Computed values

Ba2 N5 P1 W1 (space group Pnma) by PET-MAD, harmonic, at constant volume, on a structure that the potential relaxed and DFT didn't => lattice specific heat C_v at 298 K (harmonic phonons, ML potential) 164.7 J/(mol K)
C1 La1 Zn1 (space group C2/m) by a learned potential, harmonic, at constant volume, without any electrons' part, on a structure that the potential relaxed and DFT didn't => lattice specific heat C_v at 298 K (harmonic phonons, ML potential) 65.1 J/(mol K)
As3 Co2 La1 (space group Pbcm) by PET-OMat, harmonic, at constant volume, on a structure that the potential relaxed and DFT didn't => lattice specific heat C_v at 298 K (harmonic phonons, ML potential) 141.6 J/(mol K)
BaCr2RuO6 (space group Cmcm) by PET-OMat, harmonic, at constant volume, on a structure that the potential relaxed and DFT didn't => lattice specific heat C_v at 298 K (harmonic phonons, ML potential) 195 J/(mol K)